Computed values

compound, space group, theory, DMFT gap in the paramagnetic phase [eV], largest DMFT instantaneous on-site magnetic moment (z component) [μB], "max. long-lived local moment mz (DMFT, PM phase) [μB]"
tetragonal Co3Pd5, "P4/nmm, #129", "PBEsol+DMFT at 600 K with a fixed double counting, paramagnetic", 0.0, 2.00, 1.90